Calculated properties

## Cu$_4$Si (I4/m, no. 87), +1.5% uniaxial strain along [001]
HISS results
DOS within ~0.2 eV of E$_F$: 0.172 states/eV per atom
strain-induced change in total energy: 1.080 meV/atom
σ (uniaxial, tension positive): 1.891 GPa

## LaTiNi2Ge2 (P-3m1), +3% biaxial strain in the (0001) plane
r²SCAN results
DOS within ~0.2 eV of E$_F$: 0.658 states/eV per atom
strain-induced change in total energy: 25.39 meV/atom
average in-plane normal stress (+ tensile, − compressive): 7.511 GPa

## BaCuOS (Pmmm, no. 47), +1.5% uniaxial strain along [001]
HSE results
DOS within ~0.2 eV of E$_F$: 0.220 states/eV per atom
average band velocity magnitude at E$_F$: 6.784 10⁵ m/s
strain-induced change in total energy: 0.658 meV/atom
σ (uniaxial, tension positive): 0.715 GPa

## CoF$_6$Rh (R-3, no. 148)
r2SCAN-L results
DOS within ~0.2 eV of E$_F$: 0.689 states/eV per atom
spin polarization around the Fermi energy: -82.89 %
largest local magnetic moment (spin contribution): 2.894 μ_B

## TiYZr$_6$ (P-6m2, no. 187)
GGA-PBEsol results
DOS within ~0.2 eV of E$_F$: 0.793 states/eV per atom

## GeSi$_3$TaW (P4mm, no. 99)
AM05 results
DOS within ~0.2 eV of E$_F$: 0.230 states/eV per atom

## ordered LaAs$_{0.8}$Sb$_{0.2}$ (I4/mmm, no. 139)
AM05 results
DOS within ~0.2 eV of E$_F$: 0.093 states/eV per atom

## Ca$_2$Pt$_2$Zn (Immm, no. 71)
optB88-vdW results
DOS within ~0.2 eV of E$_F$: 0.404 states/eV per atom

## CoCuTi (Cmcm, no. 63)
mBEEF results
DOS within ~0.2 eV of E$_F$: 0.401 states/eV per atom

## Pt3Ag5 (P4/mmm), (110) surface, 5.9 Å film
GGA-PBEsol results
DOS within ~0.2 eV of E$_F$: 0.827 states/eV per atom

## NbNi2 (Immm)
r²SCAN results
DOS within ~0.2 eV of E$_F$: 0.694 states/eV per atom
average band velocity magnitude at E$_F$: 3.796 10⁵ m/s
polycrystalline shear modulus in the Voigt-Reuss-Hill approximation: 39.54 GPa
E$_{Hill}$: 108.6 GPa
ν$_H$: 0.374
longitudinal sound velocity v$_l$ (polycrystalline): 4.649 km s⁻¹

## CNb$_2$Si (P6$_3$/mmc, no. 194)
GGA-PBEsol results
DOS within ~0.2 eV of E$_F$: 0.359 states/eV per atom
polycrystalline shear modulus in the Voigt-Reuss-Hill approximation: 116.8 GPa
E$_{Hill}$: 297.9 GPa
c$_{11}$: 322.1 GPa
c$_{12}$: 141.7 GPa
c$_{13}$: 183.5 GPa